{"formula": "Co7W", "sg": "Fm-3m", "xc": "r2SCAN", "energy above hull [meV/atom]": 176, "cohesive energy [eV/atom]": 4.96, "states at Fermi level [per eV per atom]": 0.90, "unenhanced Sommerfeld coefficient [mJ/(mol K²)]": 16.96, "density [g/cm³]": 11.12, "formation energy with spin-orbit coupling [eV/atom]": 0.177}
{"formula": "Fe2Ga5Ti", "sg": "I4/mmm", "xc": "PBEsol+DMFT", "electronic heat capacity coefficient γ [mJ/(mol K²)]": 122.88}
{"formula": "Au2Sr2Zn", "sg": "C2/m", "xc": "r2SCAN", "energy above hull [meV/atom]": 15, "cohesive energy [eV/atom]": 3.07, "states at Fermi level [per eV per atom]": 0.46, "unenhanced Sommerfeld coefficient [mJ/(mol K²)]": 5.35, "density [g/cm³]": 8.03, "formation energy with spin-orbit coupling [eV/atom]": -0.692}
{"formula": "rhodium sesquioxide(II) (Rh2O3)", "lab value": "Rh2O3 (phase not stated): heat capacity 104 J/(mol K) (298 K)", "xc": "r2SCAN", "isochoric heat capacity (50 K) [J/(mol K)]": 6.5, "isochoric heat capacity (100 K) [J/(mol K)]": 26.5, "isochoric heat capacity (200 K) [J/(mol K)]": 64.5, "isochoric heat capacity (298 K) [J/(mol K)]": 88.5, "isochoric heat capacity (600 K) [J/(mol K)]": 113.5, "isochoric heat capacity (1000 K) [J/(mol K)]": 120.5}
{"formula": "Al3Pd2Sm", "sg": "P6/mmm", "xc": "r2SCAN", "energy above hull [meV/atom]": 0.0, "states at Fermi level [per eV per atom]": 0.40, "unenhanced Sommerfeld coefficient [mJ/(mol K²)]": 5.64, "density [g/cm³]": 6.91}
{"formula": "BaPd2Al2", "sg": "I4/mmm", "xc": "r2SCAN", "energy above hull [meV/atom]": 64, "cohesive energy [eV/atom]": 4.18, "states at Fermi level [per eV per atom]": 0.46, "unenhanced Sommerfeld coefficient [mJ/(mol K²)]": 5.45, "density [g/cm³]": 6.11}
{"formula": "double perovskite Ba2O6SbSc", "xc": "r2SCAN, harmonic", "vibrational entropy at 298 K by r2SCAN [J/(mol K)]": 221, "highest phonon at Γ without the LO shift by r2SCAN [cm⁻¹]": 748, "most imaginary phonon (negative, or 0 if there is none) by r2SCAN [cm⁻¹]": 0, "lowest optical phonon at Γ (negative if imaginary) by r2SCAN [cm⁻¹]": 120, "mean phonon frequency by r2SCAN [cm⁻¹]": 312, "zero-point energy by r2SCAN [meV per atom]": 58.0}
{"formula": "Al2Pd9Te", "sg": "P4/mmm", "xc": "r2SCAN", "energy above hull [meV/atom]": 57, "cohesive energy [eV/atom]": 4.33, "states at Fermi level [per eV per atom]": 0.65, "unenhanced Sommerfeld coefficient [mJ/(mol K²)]": 18.5, "density [g/cm³]": 10.36, "formation energy with spin-orbit coupling [eV/atom]": -0.466}
{"formula": "AgInY4", "sg": "P4/mmm", "xc": "r2SCAN", "energy above hull [meV/atom]": 49, "cohesive energy [eV/atom]": 3.93, "states at Fermi level [per eV per atom]": 0.68, "unenhanced Sommerfeld coefficient [mJ/(mol K²)]": 9.60, "density [g/cm³]": 5.70}
{"formula": "Cu2HgSe2SnTe2", "sg": "Fmm2", "xc": "r2SCAN+rVV10", "energy above hull [meV/atom]": 32, "cohesive energy [eV/atom]": 3.09, "states at Fermi level [per eV per atom]": 0.04, "unenhanced Sommerfeld coefficient [mJ/(mol K²)]": 0.80, "density [g/cm³]": 6.61, "formation energy with spin-orbit coupling [eV/atom]": -0.226}
{"formula": "Ir2Ta", "case": "thin (010)-oriented layer, thickness of about 12 Å, with substitution of the outermost Ir by Co", "xc": "PBEsol+DMFT", "electronic heat capacity coefficient γ [mJ/(mol K²)]": 8.520}
{"formula": "CeNiGa", "sg": "P-62m", "xc": "r2SCAN, harmonic", "vibrational entropy at 298 K by r2SCAN [J/(mol K)]": 114.0, "highest phonon at Γ without the LO shift by r2SCAN [cm⁻¹]": 225, "most imaginary phonon (negative, or 0 if there is none) by r2SCAN [cm⁻¹]": 0, "lowest optical phonon at Γ (negative if imaginary) by r2SCAN [cm⁻¹]": 90, "mean phonon frequency by r2SCAN [cm⁻¹]": 132, "zero-point energy by r2SCAN [meV per atom]": 24.6}
{"formula": "TaNb2N3", "sg": "P31m", "xc": "PBEsol+DMFT", "electronic heat capacity coefficient γ [mJ/(mol K²)]": 3.720}
{"formula": "Fe6Hf2Ta5", "sg": "R-3m", "xc": "r2SCAN", "energy above hull [meV/atom]": 55, "cohesive energy [eV/atom]": 6.29, "states at Fermi level [per eV per atom]": 0.77, "unenhanced Sommerfeld coefficient [mJ/(mol K²)]": 23.7, "density [g/cm³]": 13.39, "formation energy with spin-orbit coupling [eV/atom]": -0.102}
{"formula": "ThAg2", "sg": "P6/mmm", "xc": "r2SCAN, harmonic, at constant volume", "harmonic heat capacity at 298 K by r2SCAN [J/(mol K)]": 73.5}
{"formula": "S2SnTe3Y6", "sg": "C2/m", "xc": "r2SCAN+rVV10", "energy above hull [meV/atom]": 47, "cohesive energy [eV/atom]": 5.31, "states at Fermi level [per eV per atom]": 0.42, "unenhanced Sommerfeld coefficient [mJ/(mol K²)]": 11.9, "density [g/cm³]": 5.76, "formation energy with spin-orbit coupling [eV/atom]": -1.708}
{"formula": "Al2GaPSb2", "sg": "P3m1", "xc": "PET-OMAD-S (machine-learned potential)", "entropy at 298.15 K [J/(mol K)]": 190.68}
{"formula": "AlSb2Zr6", "sg": "P-62m", "xc": "r2SCAN", "energy above hull [meV/atom]": 0.0, "cohesive energy [eV/atom]": 5.43, "states at Fermi level [per eV per atom]": 0.30, "unenhanced Sommerfeld coefficient [mJ/(mol K²)]": 6.39, "density [g/cm³]": 6.77, "formation energy with spin-orbit coupling [eV/atom]": -0.674}
{"formula": "Ca2Fe9O13", "sg": "C2/m", "xc": "r2SCAN", "energy above hull [meV/atom]": 52, "cohesive energy [eV/atom]": 5.27, "states at Fermi level [per eV per atom]": 0.26, "unenhanced Sommerfeld coefficient [mJ/(mol K²)]": 14.4, "density [g/cm³]": 5.24}
{"formula": "CaCo4LaSi2", "sg": "P-6m2", "xc": "r2SCAN", "energy above hull [meV/atom]": 82, "cohesive energy [eV/atom]": 4.63, "states at Fermi level [per eV per atom]": 0.59, "unenhanced Sommerfeld coefficient [mJ/(mol K²)]": 11.12, "density [g/cm³]": 5.34}
{"formula": "Fe3Si2W", "sg": "P4/mmm", "case": "under 12 GPa", "xc": "PBEsol+DMFT", "electronic heat capacity coefficient γ [mJ/(mol K²)]": 7.644}
{"formula": "GaLa2Rh3Si4", "sg": "P-4m2", "xc": "r2SCAN", "energy above hull [meV/atom]": 60, "cohesive energy [eV/atom]": 5.51, "states at Fermi level [per eV per atom]": 0.51, "unenhanced Sommerfeld coefficient [mJ/(mol K²)]": 12.1, "density [g/cm³]": 7.13}
{"formula": "Mg3Au4Al2", "sg": "C2/m", "xc": "r2SCAN", "energy above hull [meV/atom]": 70, "cohesive energy [eV/atom]": 3.39, "states at Fermi level [per eV per atom]": 0.27, "unenhanced Sommerfeld coefficient [mJ/(mol K²)]": 5.67, "density [g/cm³]": 9.47, "formation energy with spin-orbit coupling [eV/atom]": -0.518}
{"formula": "Co4Ga3Ta", "sg": "I4/mmm", "xc": "r2SCAN", "energy above hull [meV/atom]": 15, "cohesive energy [eV/atom]": 4.69, "states at Fermi level [per eV per atom]": 0.27, "unenhanced Sommerfeld coefficient [mJ/(mol K²)]": 5.12, "density [g/cm³]": 10.56, "formation energy with spin-orbit coupling [eV/atom]": -0.266}